First-principles data

r²SCAN predicts that NiNb4C2S4 (P2/m, no. 10) has a shear modulus of elasticity of 84.4 GPa, a Young's modulus (Y) of 210 GPa, a Poisson's ratio of 0.24, a mass per unit volume of 5.98 g/cm³, a bulk modulus under hydrostatic loading of 134 GPa and a universal anisotropy of 0.30.
r²SCAN gives YAg2Ge2 (I4/mmm) a shear modulus of elasticity of 41.8 GPa, a Young's modulus (Y) of 109 GPa, a Poisson's ratio of 0.30, a mass per unit volume of 7.62 g/cm³, a bulk modulus under hydrostatic loading of 92.7 GPa and a universal anisotropy of 0.08.
r2SCAN+rVV10 gives Pd2Te3 (R-3m, no. 166) a shear modulus of elasticity of 28 GPa and a Young's modulus (Y) of 73 GPa.
r2SCAN+rVV10 predicts that LiHf3Se6 (P-3m1, no. 164) has a shear modulus of elasticity of 28 GPa and a Young's modulus (Y) of 69 GPa.
r²SCAN gives Ba9Ge4O (I4/m) a shear modulus of elasticity of 15 GPa and a Young's modulus (Y) of 39 GPa.
r²SCAN gives Ba2Mg3InGe4 (P-4m2, no. 115) a shear modulus of elasticity of 29.8 GPa, a Young's modulus (Y) of 74.0 GPa, a Poisson's ratio of 0.24, a mass per unit volume of 4.97 g/cm³, a bulk modulus under hydrostatic loading of 47.8 GPa and a universal anisotropy of 0.11.
r²SCAN predicts that Zr3GeO8 (I-42m) has a shear modulus of elasticity of 64 GPa and a Young's modulus (Y) of 175 GPa.
r²SCAN predicts that Ni5AuAl6 (Cmmm, no. 65) has a shear modulus of elasticity of 67.7 GPa, a Young's modulus (Y) of 179 GPa, a Poisson's ratio of 0.32, a mass per unit volume of 7.25 g/cm³, a bulk modulus under hydrostatic loading of 170 GPa and a universal anisotropy of 2.5.